Simulation summary

PBE gives orthorhombic Cs$_2$LiSbS$_4$ [Fddd] an atomic volume of 34.8 A^3/atom.
r2SCAN gives monoclinic Th$_5$B$_2$C$_2$ [P2/m] an atomic volume of 21.1 A^3/atom.